Computed values

[DFT (r2SCAN)] ErNiGe [Pnma] (remark: metallic, and in good metals electrons carry most of the heat): bulk-to-shear modulus ratio = 1.79, longitudinal speed of sound = 4.64 km s⁻¹, shear-wave speed c_s = 2.63 km s⁻¹, average elastic wave velocity v_m = 2.92 km s⁻¹, characteristic Debye temperature Θ = 338 K, amorphous limit of the lattice thermal conductivity = 0.83 W/mK
[DFT (r2SCAN)] Ga2InNi [Cmcm, #63] (remark: metallic, and in good metals electrons carry most of the heat): bulk-to-shear modulus ratio = 2.19, longitudinal speed of sound = 4.45 km s⁻¹, shear-wave speed c_s = 2.37 km s⁻¹, average elastic wave velocity v_m = 2.65 km s⁻¹, characteristic Debye temperature Θ = 311 K, amorphous limit of the lattice thermal conductivity = 0.80 W/mK
[DFT (r2SCAN)] RuIrS4 [P21/c] (remark: metallic, and in good metals electrons carry most of the heat): bulk-to-shear modulus ratio = 1.47, longitudinal speed of sound = 6.66 km s⁻¹, shear-wave speed c_s = 3.97 km s⁻¹, average elastic wave velocity v_m = 4.40 km s⁻¹, characteristic Debye temperature Θ = 529 K, amorphous limit of the lattice thermal conductivity = 1.3 W/mK
[DFT (r2SCAN)] Fe2Ge3Mn3 [P6_3/mcm, #193] (remark: metallic, and in good metals electrons carry most of the heat): bulk-to-shear modulus ratio = 2.32, longitudinal speed of sound = 4.86 km s⁻¹, shear-wave speed c_s = 2.54 km s⁻¹, average elastic wave velocity v_m = 2.84 km s⁻¹, characteristic Debye temperature Θ = 354 K, amorphous limit of the lattice thermal conductivity = 0.97 W/mK
[DFT (r2SCAN)] Sc2IrPt3Ge4 [P-4m2] (remark: metallic, and in good metals electrons carry most of the heat): bulk-to-shear modulus ratio = 3.79, longitudinal speed of sound = 4.39 km s⁻¹, shear-wave speed c_s = 1.94 km s⁻¹, average elastic wave velocity v_m = 2.19 km s⁻¹, characteristic Debye temperature Θ = 252 K, amorphous limit of the lattice thermal conductivity = 0.69 W/mK
[DFT (r2SCAN)] Ca3Ga2Si4 [C2/m, #12] (remark: metallic, and in good metals electrons carry most of the heat): bulk-to-shear modulus ratio = 1.57, longitudinal speed of sound = 5.89 km s⁻¹, shear-wave speed c_s = 3.46 km s⁻¹, average elastic wave velocity v_m = 3.83 km s⁻¹, characteristic Debye temperature Θ = 414 K, amorphous limit of the lattice thermal conductivity = 0.94 W/mK
[DFT (r2SCAN)] Co2NRuZn [P4/mmm, #123] (remark: metallic, and in good metals electrons carry most of the heat): bulk-to-shear modulus ratio = 2.03, longitudinal speed of sound = 6.45 km s⁻¹, shear-wave speed c_s = 3.52 km s⁻¹, average elastic wave velocity v_m = 3.92 km s⁻¹, characteristic Debye temperature Θ = 523 K, amorphous limit of the lattice thermal conductivity = 1.5 W/mK
[DFT (r2SCAN)] θ-Al13Fe4 [C2/m, #12] (remark: metallic, and in good metals electrons carry most of the heat): bulk-to-shear modulus ratio = 1.50, longitudinal speed of sound = 7.77 km s⁻¹, shear-wave speed c_s = 4.62 km s⁻¹, average elastic wave velocity v_m = 5.11 km s⁻¹, characteristic Debye temperature Θ = 630 K, amorphous limit of the lattice thermal conductivity = 1.6 W/mK
[DFT (r2SCAN)] Au2La8Pt [C2/m, #12] (remark: metallic, and in good metals electrons carry most of the heat): bulk-to-shear modulus ratio = 2.71, longitudinal speed of sound = 2.73 km s⁻¹, shear-wave speed c_s = 1.36 km s⁻¹, average elastic wave velocity v_m = 1.52 km s⁻¹, characteristic Debye temperature Θ = 144 K, amorphous limit of the lattice thermal conductivity = 0.31 W/mK
[DFT (r2SCAN)] In6Sc5Ti [Immm, #71] (remark: metallic, and in good metals electrons carry most of the heat): bulk-to-shear modulus ratio = 1.62, longitudinal speed of sound = 4.72 km s⁻¹, shear-wave speed c_s = 2.75 km s⁻¹, average elastic wave velocity v_m = 3.05 km s⁻¹, characteristic Debye temperature Θ = 325 K, amorphous limit of the lattice thermal conductivity = 0.73 W/mK
[DFT (r2SCAN)] Al2Cu2NiPdZr2 [P-4m2, #115] (remark: metallic, and in good metals electrons carry most of the heat): bulk-to-shear modulus ratio = 3.58, longitudinal speed of sound = 5.37 km s⁻¹, shear-wave speed c_s = 2.42 km s⁻¹, average elastic wave velocity v_m = 2.73 km s⁻¹, characteristic Debye temperature Θ = 329 K, amorphous limit of the lattice thermal conductivity = 0.93 W/mK
[r2SCAN+rVV10] KLaSe4Si [P2_1, #4]: bulk-to-shear modulus ratio = 1.74, longitudinal speed of sound = 3.10 km s⁻¹, shear-wave speed c_s = 1.77 km s⁻¹, average elastic wave velocity v_m = 1.97 km s⁻¹, characteristic Debye temperature Θ = 191 K, amorphous limit of the lattice thermal conductivity = 0.39 W/mK
[DFT (r2SCAN)] Co5V [Cmmm, #65] (remark: metallic, and in good metals electrons carry most of the heat): bulk-to-shear modulus ratio = 1.77, longitudinal speed of sound = 6.14 km s⁻¹, shear-wave speed c_s = 3.48 km s⁻¹, average elastic wave velocity v_m = 3.87 km s⁻¹, characteristic Debye temperature Θ = 518 K, amorphous limit of the lattice thermal conductivity = 1.5 W/mK
[DFT (r2SCAN)] HfRu4Al3 [Pmmm] (remark: metallic, and in good metals electrons carry most of the heat): bulk-to-shear modulus ratio = 2.02, longitudinal speed of sound = 6.07 km s⁻¹, shear-wave speed c_s = 3.31 km s⁻¹, average elastic wave velocity v_m = 3.69 km s⁻¹, characteristic Debye temperature Θ = 454 K, amorphous limit of the lattice thermal conductivity = 1.2 W/mK
[DFT (r2SCAN)] Al2Bi2O7Sr [R32, #155]: bulk-to-shear modulus ratio = 2.53, longitudinal speed of sound = 4.08 km s⁻¹, shear-wave speed c_s = 2.08 km s⁻¹, average elastic wave velocity v_m = 2.33 km s⁻¹, characteristic Debye temperature Θ = 272 K, amorphous limit of the lattice thermal conductivity = 0.70 W/mK
[DFT (r2SCAN)] CoMn4Ta5 [P4/mmm, #123] (remark: metallic, and in good metals electrons carry most of the heat): bulk-to-shear modulus ratio = 2.04, longitudinal speed of sound = 5.42 km s⁻¹, shear-wave speed c_s = 2.95 km s⁻¹, average elastic wave velocity v_m = 3.29 km s⁻¹, characteristic Debye temperature Θ = 404 K, amorphous limit of the lattice thermal conductivity = 1.1 W/mK
[DFT (r2SCAN)] NaO4TiY [Pbcm, #57]: bulk-to-shear modulus ratio = 2.24, longitudinal speed of sound = 6.65 km s⁻¹, shear-wave speed c_s = 3.52 km s⁻¹, average elastic wave velocity v_m = 3.93 km s⁻¹, characteristic Debye temperature Θ = 505 K, amorphous limit of the lattice thermal conductivity = 1.4 W/mK
[DFT (r2SCAN)] I4O12PbPd [P1, #1]: bulk-to-shear modulus ratio = 1.49, longitudinal speed of sound = 2.94 km s⁻¹, shear-wave speed c_s = 1.75 km s⁻¹, average elastic wave velocity v_m = 1.94 km s⁻¹, characteristic Debye temperature Θ = 228 K, amorphous limit of the lattice thermal conductivity = 0.56 W/mK
[DFT (r2SCAN)] Hf2Pt9Ga [P4/mmm] (remark: metallic, and in good metals electrons carry most of the heat): bulk-to-shear modulus ratio = 2.56, longitudinal speed of sound = 4.39 km s⁻¹, shear-wave speed c_s = 2.23 km s⁻¹, average elastic wave velocity v_m = 2.50 km s⁻¹, characteristic Debye temperature Θ = 297 K, amorphous limit of the lattice thermal conductivity = 0.78 W/mK
[DFT (r2SCAN)] Ag3LaO12Ti4 [Im-3, #204] (remark: metallic, and in good metals electrons carry most of the heat): bulk-to-shear modulus ratio = 2.32, longitudinal speed of sound = 7.24 km s⁻¹, shear-wave speed c_s = 3.79 km s⁻¹, average elastic wave velocity v_m = 4.24 km s⁻¹, characteristic Debye temperature Θ = 564 K, amorphous limit of the lattice thermal conductivity = 1.6 W/mK
[DFT (r2SCAN)] La3Ni2Y [C2/m, #12] (remark: metallic, and in good metals electrons carry most of the heat): bulk-to-shear modulus ratio = 2.35, longitudinal speed of sound = 2.94 km s⁻¹, shear-wave speed c_s = 1.53 km s⁻¹, average elastic wave velocity v_m = 1.72 km s⁻¹, characteristic Debye temperature Θ = 169 K, amorphous limit of the lattice thermal conductivity = 0.36 W/mK
[DFT (r2SCAN)] Ag5Mg5Sr2 [Pmmm, #47] (remark: metallic, and in good metals electrons carry most of the heat): bulk-to-shear modulus ratio = 2.16, longitudinal speed of sound = 3.92 km s⁻¹, shear-wave speed c_s = 2.09 km s⁻¹, average elastic wave velocity v_m = 2.34 km s⁻¹, characteristic Debye temperature Θ = 243 K, amorphous limit of the lattice thermal conductivity = 0.55 W/mK
[DFT (r2SCAN)] Mn5Si3 [Cmmm, #65] (remark: metallic, and in good metals electrons carry most of the heat): bulk-to-shear modulus ratio = 1.32, longitudinal speed of sound = 6.04 km s⁻¹, shear-wave speed c_s = 3.71 km s⁻¹, average elastic wave velocity v_m = 4.10 km s⁻¹, characteristic Debye temperature Θ = 532 K, amorphous limit of the lattice thermal conductivity = 1.4 W/mK
[DFT (r2SCAN)] Al9LaNi [P6_3/mmc, #194] (remark: metallic, and in good metals electrons carry most of the heat): bulk-to-shear modulus ratio = 2.59, longitudinal speed of sound = 5.92 km s⁻¹, shear-wave speed c_s = 2.99 km s⁻¹, average elastic wave velocity v_m = 3.35 km s⁻¹, characteristic Debye temperature Θ = 383 K, amorphous limit of the lattice thermal conductivity = 0.98 W/mK